Calculated properties

crystal  symmetry  system  theory  remark  result
Gd3ScO  Pm-3m, #221  at 6 GPa  SevenNet-0 (machine-learned potential)  not the ground state  wavenumber of the lowest-lying optical phonon at the Brillouin zone centre (negative if imaginary) -84.63 cm^-1
Sc3Se2S2  C2/m  +2% biaxial strain in the (001) plane  hybrid DFT (HSE06)  -  wavenumber of the lowest-lying optical phonon at the Brillouin zone centre (negative if imaginary) 100.3 cm^-1
CoSi  Immm, #71  -  DFT (PBEsol)  -  wavenumber of the lowest-lying optical phonon at the Brillouin zone centre (negative if imaginary) 173.5 cm^-1
Ti6C  P-31m, #162  -  DFT (PBEsol)  -  wavenumber of the lowest-lying optical phonon at the Brillouin zone centre (negative if imaginary) 125.0 cm^-1
Bi2AsTe  R-3m  -  PET-OMat-S (machine-learned potential)  -  wavenumber of the lowest-lying optical phonon at the Brillouin zone centre (negative if imaginary) 45.78 cm^-1
ordered Mg0.75Cd0.25Te  P-4m2, #115  -  PET-OMAD-S (machine-learned potential)  -  wavenumber of the lowest-lying optical phonon at the Brillouin zone centre (negative if imaginary) 32.15 cm^-1
CsGaPH  P3m1, #156  -  PET-MAD-S 1.6 (machine-learned potential)  -  wavenumber of the lowest-lying optical phonon at the Brillouin zone centre (negative if imaginary) 71.69 cm^-1
SrHOBr  P6_3mc, #186  -  SevenNet-l3i5 (machine-learned potential)  -  wavenumber of the lowest-lying optical phonon at the Brillouin zone centre (negative if imaginary) 37.31 cm^-1
Pb3MgSe2Te2  R3m  on the lattice of Pb3CdSe2Te2  PET-MAD-S 1.6 (machine-learned potential)  -  wavenumber of the lowest-lying optical phonon at the Brillouin zone centre (negative if imaginary) 32.93 cm^-1
Pd2NiIn4  R-3m  -  DFT (r2SCAN)  -  wavenumber of the lowest-lying optical phonon at the Brillouin zone centre (negative if imaginary) 73.17 cm^-1
AuPS2  Pm  -  HSE06+D3  -  wavenumber of the lowest-lying optical phonon at the Brillouin zone centre (negative if imaginary) 104.6 cm^-1
TaIr5  Cmmm, #65  +0.75% (001) biaxial strain  hybrid DFT (HSE06)  -  wavenumber of the lowest-lying optical phonon at the Brillouin zone centre (negative if imaginary) 116.1 cm^-1
V8Au  I4/mmm, #139  -  DFT (PBEsol)  -  wavenumber of the lowest-lying optical phonon at the Brillouin zone centre (negative if imaginary) 117.4 cm^-1
NbNi2  P6/mmm, #191  using the MoNi2 cell parameters  DFT-LDA  doubtful  wavenumber of the lowest-lying optical phonon at the Brillouin zone centre (negative if imaginary) -36.32 cm^-1
IrAsF6  R-3, #148  -  DFT (r2SCAN)  -  wavenumber of the lowest-lying optical phonon at the Brillouin zone centre (negative if imaginary) 136.0 cm^-1
NbFe4Au  F-43m, #216  using the ZrFe4Au cell parameters  DFT (r2SCAN)  -  wavenumber of the lowest-lying optical phonon at the Brillouin zone centre (negative if imaginary) 109.8 cm^-1
CsClF6  R-3, #148  -  SevenNet-l3i5 (machine-learned potential)  -  wavenumber of the lowest-lying optical phonon at the Brillouin zone centre (negative if imaginary) 28.64 cm^-1
BeAg2GeS4  I-4, #82  -  DFT (PBEsol)  -  wavenumber of the lowest-lying optical phonon at the Brillouin zone centre (negative if imaginary) 35.80 cm^-1; average ε∞ 7.847; long-wavelength index of refraction (isotropic average) 2.801
CaZnP  C2/m, #12  uniaxially strained by +2% along [010]  DFT (PBEsol)  -  wavenumber of the lowest-lying optical phonon at the Brillouin zone centre (negative if imaginary) 123.7 cm^-1
SbH  Ama2  -  PET-OMat-S+D3(BJ) (machine-learned potential)  -  wavenumber of the lowest-lying optical phonon at the Brillouin zone centre (negative if imaginary) 85.63 cm^-1
LaPd2Si  R-3m, #166  using the LaPd2Ga cell parameters  HISS  -  wavenumber of the lowest-lying optical phonon at the Brillouin zone centre (negative if imaginary) 76.93 cm^-1
Cs3RbLi2BiAs  P3m1, #156  -  MACE-MPA-0 (machine-learned potential)  -  wavenumber of the lowest-lying optical phonon at the Brillouin zone centre (negative if imaginary) 20.40 cm^-1
ordered Mg0.2Zn0.8Se0.2Te0.8  Imm2, #44  -  DFT (r2SCAN)  -  wavenumber of the lowest-lying optical phonon at the Brillouin zone centre (negative if imaginary) 38.91 cm^-1; average lattice thermal conductivity at 300 K 8.812 W m-1 K-1; orientation-averaged phonon thermal conductivity at 300 K for isotopically pure material 9.106 W m-1 K-1
KNa2BiBr6  R3, #146  +1.6% (0001) biaxial strain, out-of-plane dimension fixed  DFT (PBEsol)  -  wavenumber of the lowest-lying optical phonon at the Brillouin zone centre (negative if imaginary) 41.02 cm^-1